First-principles data

Formula  Space group  Theory  Result
Hf3Bi2Te2  C2/m  r²SCAN+rVV10  ⟨q_Bader⟩(Hf) 1.46 e; ⟨q_Bader⟩(Bi) -1.17 e; ⟨q_Bader⟩(Te) -1.02 e
Ba2Sr3Sn4  P21/c  r2SCAN meta-GGA  ⟨q_Bader⟩(Ba) 1.22 e; ⟨q_Bader⟩(Sr) 1.32 e; ⟨q_Bader⟩(Sn) -1.60 e
LaLuO3  R-3c  r2SCAN meta-GGA  ⟨q_Bader⟩(La) 2.10 e; ⟨q_Bader⟩(Lu) 2.16 e; ⟨q_Bader⟩(O) -1.42 e
ScFeP  P21/m  r2SCAN meta-GGA  ⟨q_Bader⟩(Sc) 1.54 e; ⟨q_Bader⟩(Fe) 0.08 e; ⟨q_Bader⟩(P) -1.62 e
Zr2Co5B4  Fmmm  r2SCAN meta-GGA  ⟨q_Bader⟩(Zr) 1.74 e; ⟨q_Bader⟩(Co) -0.32 e; ⟨q_Bader⟩(B) -0.47 e
Sr6ZrO8  Fm-3m  r2SCAN meta-GGA  ⟨q_Bader⟩(Sr) 1.56 e; ⟨q_Bader⟩(Zr) 2.58 e; ⟨q_Bader⟩(O) -1.49 e
CsNa3PbO4  P-1  r2SCAN meta-GGA  ⟨q_Bader⟩(Cs) 0.81 e; ⟨q_Bader⟩(Na) 0.86 e; ⟨q_Bader⟩(Pb) 1.80 e; ⟨q_Bader⟩(O) -1.30 e
Mg2ScNbN4  P2/m  r2SCAN meta-GGA  ⟨q_Bader⟩(Mg) 1.72 e; ⟨q_Bader⟩(Sc) 1.89 e; ⟨q_Bader⟩(Nb) 2.42 e; ⟨q_Bader⟩(N) -1.94 e
YNiZn4  P-6m2  r2SCAN meta-GGA  ⟨q_Bader⟩(Y) 1.66 e; ⟨q_Bader⟩(Ni) -0.63 e; ⟨q_Bader⟩(Zn) -0.26 e
LaMg2Pd2Sn2  R-3m  r2SCAN meta-GGA  ⟨q_Bader⟩(La) 1.50 e; ⟨q_Bader⟩(Mg) 1.55 e; ⟨q_Bader⟩(Pd) -1.36 e; ⟨q_Bader⟩(Sn) -0.93 e
Ni2Cu7Zn3  I4/mmm  r2SCAN meta-GGA  ⟨q_Bader⟩(Ni) -0.17 e; ⟨q_Bader⟩(Cu) -0.06 e; ⟨q_Bader⟩(Zn) 0.25 e
Ti2ZnO  Cmcm  r2SCAN meta-GGA  ⟨q_Bader⟩(Ti) 1.16 e; ⟨q_Bader⟩(Zn) -0.83 e; ⟨q_Bader⟩(O) -1.49 e
Mg2Au3Sn  P4/mmm  r2SCAN meta-GGA  ⟨q_Bader⟩(Mg) 1.63 e; ⟨q_Bader⟩(Au) -1.23 e; ⟨q_Bader⟩(Sn) 0.43 e
BaPtIn4  Pmma  r2SCAN meta-GGA  ⟨q_Bader⟩(Ba) 1.22 e; ⟨q_Bader⟩(Pt) -1.36 e; ⟨q_Bader⟩(In) 0.04 e
C12H44N4O16P4  P-1  r²SCAN+rVV10  ⟨q_Bader⟩(C) 0.25 e; ⟨q_Bader⟩(H) 0.23 e; ⟨q_Bader⟩(P) 3.85 e; ⟨q_Bader⟩(O) -1.49 e; ⟨q_Bader⟩(N) -1.10 e
Zr2NbB6  P6/mmm  r2SCAN meta-GGA  ⟨q_Bader⟩(Zr) 1.65 e; ⟨q_Bader⟩(Nb) 1.37 e; ⟨q_Bader⟩(B) -0.78 e
V6MoRu5  Cmmm  r2SCAN meta-GGA  ⟨q_Bader⟩(V) 1.05 e; ⟨q_Bader⟩(Mo) -0.42 e; ⟨q_Bader⟩(Ru) -1.17 e
RhIrP  F-43m  r2SCAN meta-GGA  ⟨q_Bader⟩(Rh) 0.01 e; ⟨q_Bader⟩(Ir) -0.22 e; ⟨q_Bader⟩(P) 0.21 e
SmIr2Si2  P4/nmm  r2SCAN meta-GGA  ⟨q_Bader⟩(Sm) 1.68 e; ⟨q_Bader⟩(Ir) -1.88 e; ⟨q_Bader⟩(Si) 1.04 e
Ag5Zn4Ga2  C2/m  r2SCAN meta-GGA  ⟨q_Bader⟩(Ag) -0.20 e; ⟨q_Bader⟩(Zn) 0.22 e; ⟨q_Bader⟩(Ga) 0.06 e
BaMg2AuGa  I4mm  r2SCAN meta-GGA  ⟨q_Bader⟩(Ba) 1.22 e; ⟨q_Bader⟩(Mg) 1.38 e; ⟨q_Bader⟩(Au) -2.12 e; ⟨q_Bader⟩(Ga) -1.85 e
W3Fe  Cmmm  r2SCAN meta-GGA  ⟨q_Bader⟩(W) 0.01 e; ⟨q_Bader⟩(Fe) -0.03 e
LiRaCuF6  P312  r2SCAN meta-GGA  ⟨q_Bader⟩(Li) 0.92 e; ⟨q_Bader⟩(Ra) 1.81 e; ⟨q_Bader⟩(Cu) 1.75 e; ⟨q_Bader⟩(F) -0.75 e
W3CoB4  Pmm2  r2SCAN meta-GGA  ⟨q_Bader⟩(W) 0.85 e; ⟨q_Bader⟩(Co) 0.25 e; ⟨q_Bader⟩(B) -0.70 e
stannite Cu2ZnSnS4  -  r2SCAN meta-GGA  ⟨q_Bader⟩(Cu) 0.53 e; ⟨q_Bader⟩(Zn) 0.95 e; ⟨q_Bader⟩(Sn) 1.53 e; ⟨q_Bader⟩(S) -0.89 e
Sr3Zn8  Immm  r2SCAN meta-GGA  ⟨q_Bader⟩(Sr) 1.36 e; ⟨q_Bader⟩(Zn) -0.51 e
K2Mn2O3  P21/c  r²SCAN+U  ⟨q_Bader⟩(K) 0.79 e; ⟨q_Bader⟩(Mn) 1.37 e; ⟨q_Bader⟩(O) -1.44 e
Nb3MoSe8  Pm  r²SCAN+rVV10  ⟨q_Bader⟩(Nb) 1.52 e; ⟨q_Bader⟩(Mo) 1.07 e; ⟨q_Bader⟩(Se) -0.70 e
IrSn3S  C2/c  r2SCAN meta-GGA  ⟨q_Bader⟩(Ir) -1.27 e; ⟨q_Bader⟩(Sn) 0.77 e; ⟨q_Bader⟩(S) -1.06 e
C19H18FNO  P21  r²SCAN+rVV10  ⟨q_Bader⟩(C) 0.10 e; ⟨q_Bader⟩(H) 0.07 e; ⟨q_Bader⟩(O) -1.23 e; ⟨q_Bader⟩(N) -1.30 e; ⟨q_Bader⟩(F) -0.67 e
In2NCl2  C2/m  r²SCAN+rVV10  ⟨q_Bader⟩(In) 0.71 e; ⟨q_Bader⟩(N) -0.04 e; ⟨q_Bader⟩(Cl) -0.69 e
Ca3BN3  P4/mmm  r2SCAN meta-GGA  ⟨q_Bader⟩(Ca) 1.45 e; ⟨q_Bader⟩(B) 2.08 e; ⟨q_Bader⟩(N) -2.14 e